DFT results

monoclinic Al2Ag2MgSr [No. 12] by PET-MAD-S 1.6 (machine-learned potential) → cell volume V (12 atoms) 268.8 Å³
tetragonal NiFeO2 [No. 123] by GGA-PBE → unit cell volume 38.48 Å³, number of formula units Z 1
cubic cerium dialuminide [No. 227] by r²SCAN+rVV10 → unit cell volume 504.5 Å³, number of atoms in the cell 24
zinc-blende indium monoantimonide [No. 216] by CHGNet 0.3.0 (machine-learned potential) → cell volume V 293.2 Å³, number of atoms in the cell 8
zinc-blende hafnium(IV) carbide by LDA → unit cell volume (8 atoms) 122.1 Å³, volume per atom 15.26 Å³
TaNbCo6 [Pmm2] by r²SCAN → volume of the conventional unit cell 99.36 Å³, number of atoms in the cell 8
monoclinic V4CuO11 [No. 8] by r²SCAN → volume of the unit cell (32 atoms) 367.4 Å³
SbVC2 [R3m] by PBE+D3(BJ) → cell volume V (hexagonal axes) 191.6 Å³, number of formula units Z 3, volume per atom 15.97 Å³